At the r²SCAN+rVV10 level, RbAgTcCl6 in P-31c, no. 163 shows an energy above hull (E_hull) of 69 meV/atom, an energy of cohesion of 3.32 eV per atom and a D_calc of 3.13 g/cm^3.

At the MEAM (force field) level, rock-salt NbC in Fm-3m (+3.38% shear strain between [110] and [001]) shows a strain energy of 7.278 meV/atom and a shear stress component of 5.787 GPa.

According to r²SCAN with spin–orbit coupling, electrons in NH4CsF2 in Pnma has an absolute Seebeck coefficient S(T = 600 K) at doping level N = 1e+18 cm⁻³ of -499 uV/K, an absolute Seebeck coefficient S(T = 600 K) at doping level N = 1e+19 cm⁻³ of -304 uV/K and an absolute Seebeck coefficient S(T = 600 K) at doping level N = 1e+20 cm⁻³ of -130 uV/K.

According to r²SCAN+rVV10, NaBaLaBr6 in P-31c has a mean atomic volume of 37.1 Å3/atom.